Within r²SCAN+D4, CsCl-type RhHf is found to have a volume of the conventional unit cell of 34.24 Å³, a number of formula units Z of 1 and a volume per atom of 17.12 Å³.
Within r2SCAN, Nb9Li7O18 in P6_3/mmc is found to have a volume of the conventional unit cell of 693.6 Å³ and a number of atoms in the cell of 68.
Within r2SCAN, GaAl2As2Sb in P3m1 is found to have a volume of the conventional unit cell (Z = 1) of 150.1 Å³.
Within r2SCAN, In3Co2 in P-3m1 is found to have a volume of the conventional unit cell of 89.20 Å³ and a number of atoms in the cell of 5.
Y10RbO10 in I4/mmm was studied in r²SCAN+rVV10, where its volume of the conventional unit cell (Z = 2) equals 979.9 Å³.
Within r2SCAN, SrB2O6H4 in C2/c is found to have a volume of the conventional unit cell (Z = 4) of 462.3 Å³ and a volume per atom of 8.890 Å³.
ZnN6 in C2 was studied in optB88-vdW, where its volume of the conventional unit cell (Z = 4) equals 386.0 Å³.
Al3Cu2RhSc3 in P-62m was studied in PBEsol, where its volume of the conventional unit cell equals 148.8 Å³ and its number of atoms in the cell equals 9.
In3PSb2 in Imm2 was studied in MACE-MPA-0 (machine-learned potential), where its volume of the conventional unit cell (12 atoms) equals 390.3 Å³.
Within r2SCAN, Ir3CoHf4Sb4 in P-43m is found to have a volume of the conventional unit cell of 242.1 Å³ and a number of formula units Z of 1.
Mg3Cd4S6Se in R3m was studied in r2SCAN, where its volume of the conventional unit cell (hexagonal axes, 42 atoms) equals 1037 Å³ and its volume per atom equals 24.69 Å³.
Within r2SCAN, Au8Mg2Ge in Immm is found to have a volume of the conventional unit cell of 393.1 Å³ and a number of formula units Z of 2.
Within r2SCAN, TaHf2KN4 in P6_3mc is found to have a volume of the conventional unit cell of 204.8 Å³ and a number of atoms in the cell of 16.
Within PET-MAD-S 1.6 (machine-learned potential), Ag2AuSiSe4 in I-42m is found to have a volume of the conventional unit cell of 397.9 Å³ and a number of formula units Z of 2.
BeCdSi2As4 in I-4 was studied in r2SCAN, where its volume of the conventional unit cell (Z = 2) equals 342.4 Å³.
Within r2SCAN, BiTb2O2 in I4/mmm is found to have a volume of the conventional unit cell (10 atoms) of 203.7 Å³.